DFT results

RbTa8C4O2Se6 in P-3m1 / r²SCAN / total spin moment 0.00 μB per formula unit
Nb2Ni3P4 in Pnma / r²SCAN / magnetic moment 0.00 μB/formula unit
BeSc2S4O16 in P-4 / r²SCAN / total magnetic moment 0.00 μB/formula unit
NaKO in P-62m / PBE / total spin moment 0.00 μB per formula unit
LiSCN in C2/m / r2SCAN+rVV10 / total magnetic moment per formula unit 0.00 μB
CrKP2Se7 in C2 / r2SCAN+rVV10 / magnetic moment 0.00 μB per formula unit
3R-MoSeS / r2SCAN+D4 / total magnetic moment 0.00 μB per formula unit
B2TeO5 in C2 / r²SCAN / total magnetic moment 0.00 μB per formula unit
NiSiO3 in C2/c / r2SCAN+U / magnetic moment 0.00 μB per formula unit
MgCaBaTe3 in Cmcm / r2SCAN+rVV10 / magnetic moment 0.00 μB per formula unit
half-Heusler MgPdSb in F-43m / r2SCAN+rVV10 / net magnetic moment 0.00 μB per formula unit
BeZnSe2 in I-42d / HSEsol / net moment 0.00 μB/formula unit
Mg2Ca3Te5 in P6_3/mmc / r2SCAN+rVV10 / total magnetic moment per formula unit 0.00 μB
MoVH4 in P4/mmm / r²SCAN / total spin moment per formula unit 0.00 μB
BeHgTe2 in Pna2_1 / r2SCAN+rVV10 / total spin moment 0.00 μB per formula unit
ZrSr4O6 in R-3c / r²SCAN / total spin moment 0.00 μB per formula unit
Al2HgSiAs4 in I-42m / HSE06 / M_tot 0.00 μB per formula unit
verneite (Al2Ca3Na2F14) / r²SCAN / total magnetic moment 0.00 μB per formula unit
GaSc5Si2 in I4/mcm / r²SCAN / net magnetic moment 0.34 μB/formula unit
MnVP in Pnma / r²SCAN / total spin moment per formula unit 0.00 μB
NbMn3O8 in C2/m / HSE06 (remark: the magnetic order is undecided) / total spin moment 0.00 μB per formula unit
AlLuO3 in R-3c / r2SCAN+D3 / total spin moment 0.00 μB per formula unit
Mn3Sr2P3F in P4/nmm / r2SCAN+rVV10 / M_tot 0.00 μB per formula unit
tetragonal Fe2B / revPBE / total spin moment per formula unit 3.86 μB
NbCrN2 in P-6m2 / PBEsol (remark: not the ground state) / M_tot 1.10 μB per formula unit
Sn3PtO5 in P2/c / r2SCAN+rVV10 / net moment m per formula unit 0.00 μB
Al2MgO4 spinel in Fd-3m / HSE06 / net magnetic moment 0.00 μB per formula unit
PbCo in P4/nmm / r²SCAN (remark: the magnetic order is undecided) / net moment per formula unit 1.8 μB
BaAuAl in P63/mmc / r2SCAN+rVV10 (remark: the magnetic order is undecided) / total magnetic moment 0.00 μB/formula unit
FeLi6Br8 in I4/mmm / r2SCAN+U / net moment 0.00 μB/formula unit
WVZr in Imma / r²SCAN / M_tot 0.00 μB per formula unit
PbLa2N in P4/nmm / LDA / net moment per formula unit 0.00 μB